Computed values

At the r²SCAN+U level, FeNiNa2O4 [P2/c] shows an average volume per atom of 10.2 A^3/atom.

In the lab, Mg3As2 (D5_3, Ia-3) shows a density of 3.165 g/cm³. At the DFT (r2SCAN) level, trigonal Mg3As2 shows a crystal density of 3.49 g cm⁻³, an energy relative to competing phases of 31 meV/atom and a cohesive energy of the solid of 2.94 eV atom⁻¹.

At the r²SCAN+D4 level, TaTe4I [P-1] shows an enthalpy of formation of -0.32 eV atom⁻¹.

According to PBE+D3(BJ), a 2D sheet of BiSb3Se2Te4 [Pm] (1-layer slab) has a cleavage energy of 0.46 J/m2.